First-principles data

We ran r2SCAN+D3(BJ) on La2GeCl2 (space group R-3m) ((0001) in-plane biaxial strain of +1.6%) and found that its conduction-band effective mass is 0.46 m_0.